{"compound": "double perovskite LiPr2RuO6", "method": "DFT (r2SCAN)", "closest Ru–O contact distance [Å]": 1.95, "closest Li–O contact distance [Å]": 2.06, "closest Pr–O contact distance [Å]": 2.39}
{"compound": "Ta5Ni4P4", "space_group": "I4/m", "method": "DFT (r2SCAN)", "closest Ni–P contact distance [Å]": 2.19, "closest Ta–P contact distance [Å]": 2.57}
{"compound": "Tb2GeB2O8", "space_group": "Pbcn", "method": "DFT (r2SCAN)", "closest B–O contact distance [Å]": 1.44, "closest Ge–O contact distance [Å]": 1.72, "closest Tb–O contact distance [Å]": 2.26}
{"compound": "C10H6F4I2N2S", "space_group": "P-1", "method": "r2SCAN+rVV10", "closest H–N contact distance [Å]": 1.03, "closest C–H contact distance [Å]": 1.08, "closest C–F contact distance [Å]": 1.33, "first-neighbor distance r(C–C) [Å]": 1.35, "closest C–N contact distance [Å]": 1.35, "closest C–S contact distance [Å]": 1.70}
{"compound": "Y2Ir4SnGe3", "space_group": "P-4m2", "method": "DFT (r2SCAN)", "closest Ir–Ge contact distance [Å]": 2.39, "closest Ir–Sn contact distance [Å]": 2.59, "closest Y–Ge contact distance [Å]": 3.19}
{"compound": "Mg4InSn4", "space_group": "I4/m", "method": "DFT (r2SCAN)", "closest Mg–Sn contact distance [Å]": 3.03, "closest Mg–In contact distance [Å]": 3.12}
{"compound": "Ag2HfI8", "space_group": "C2/m", "method": "r2SCAN+rVV10", "closest Ag–I contact distance [Å]": 2.75, "first-neighbor distance r(I–I) [Å]": 2.75, "closest Hf–I contact distance [Å]": 2.85}
{"compound": "ThIrSi3", "space_group": "I4mm", "method": "DFT (r2SCAN)", "closest Ir–Si contact distance [Å]": 2.38, "closest Th–Si contact distance [Å]": 3.12}
{"compound": "MgMn4Rh5", "space_group": "P4/mmm", "method": "DFT (r2SCAN)", "closest Mn–Rh contact distance [Å]": 2.60, "closest Mg–Rh contact distance [Å]": 2.68}
{"compound": "C18H18N8Pd", "space_group": "P-1", "method": "r2SCAN+rVV10", "closest C–H contact distance [Å]": 1.08, "closest C–N contact distance [Å]": 1.34, "first-neighbor distance r(N–N) [Å]": 1.34, "closest Pd–N contact distance [Å]": 1.99}
{"compound": "V6W5Ge", "space_group": "Immm", "method": "DFT (r2SCAN)", "closest V–W contact distance [Å]": 2.62, "closest V–Ge contact distance [Å]": 2.67}
{"compound": "Mn5Co2", "space_group": "R-3m", "method": "DFT (r2SCAN)", "closest Mn–Co contact distance [Å]": 2.48, "first-neighbor distance r(Mn–Mn) [Å]": 2.51}
{"compound": "CaAu4Bi", "space_group": "F-43m", "method": "DFT (r2SCAN)", "first-neighbor distance r(Au–Au) [Å]": 2.82, "closest Au–Bi contact distance [Å]": 3.31, "closest Ca–Au contact distance [Å]": 3.31}
{"compound": "Ca3In2Ga4", "space_group": "P3m1", "method": "DFT (r2SCAN)", "first-neighbor distance r(Ga–Ga) [Å]": 2.75, "closest In–Ga contact distance [Å]": 2.77, "first-neighbor distance r(In–In) [Å]": 2.80, "closest Ca–Ga contact distance [Å]": 3.02}
{"compound": "Ca2YHfSb4", "space_group": "P2/m", "method": "r2SCAN+rVV10", "closest Hf–Sb contact distance [Å]": 2.93, "closest Y–Sb contact distance [Å]": 3.05, "closest Ca–Sb contact distance [Å]": 3.11}
{"compound": "CaAg8In4", "space_group": "I4/mmm", "method": "DFT (r2SCAN)", "closest Ag–In contact distance [Å]": 2.82, "first-neighbor distance r(Ag–Ag) [Å]": 2.87, "closest Ca–Ag contact distance [Å]": 3.37}
{"compound": "BaMo6Te3S3", "space_group": "P-6", "method": "r2SCAN+rVV10", "closest Mo–S contact distance [Å]": 2.46, "closest Mo–Te contact distance [Å]": 2.86, "closest Ba–S contact distance [Å]": 3.18}
{"compound": "Ti2FeRu", "space_group": "Fm-3m", "method": "DFT (r2SCAN)", "closest Ti–Fe contact distance [Å]": 2.61, "closest Ti–Ru contact distance [Å]": 2.61}
{"compound": "Na2CuU2S6", "space_group": "C2/c", "method": "DFT (r2SCAN)", "closest Cu–S contact distance [Å]": 2.35, "closest U–S contact distance [Å]": 2.60, "closest Na–S contact distance [Å]": 2.81}
{"compound": "Rb2Zn2SnTe4", "space_group": "C2/m", "method": "r2SCAN+rVV10", "closest Zn–Te contact distance [Å]": 2.58, "closest Sn–Te contact distance [Å]": 3.17, "closest Rb–Te contact distance [Å]": 3.69}
{"compound": "Ca2YbNbO6", "space_group": "Pc", "method": "DFT (r2SCAN)", "closest Nb–O contact distance [Å]": 1.96, "closest Yb–O contact distance [Å]": 2.17, "closest Ca–O contact distance [Å]": 2.24}
{"compound": "Ca2MgIr3Si4", "space_group": "P-4m2", "method": "DFT (r2SCAN)", "closest Ir–Si contact distance [Å]": 2.39, "closest Mg–Si contact distance [Å]": 2.54, "closest Ca–Si contact distance [Å]": 3.13}
{"compound": "HfTiCSe", "space_group": "P-3m1", "method": "DFT (r2SCAN)", "closest Ti–C contact distance [Å]": 2.21, "closest Hf–C contact distance [Å]": 2.28, "closest Ti–Se contact distance [Å]": 2.66}
{"compound": "Hf2Zr8Ti", "space_group": "C2/m", "method": "DFT (r2SCAN)", "closest Zr–Ti contact distance [Å]": 2.73, "first-neighbor distance r(Zr–Zr) [Å]": 2.82, "closest Hf–Ti contact distance [Å]": 3.05}